DFT results

compound & symmetry & method & unit cell volume (Z = 2) [Å³] \\
\hline
monoclinic SnGe$_{5}$ & No. 8 & PBEsol & 297.5 \\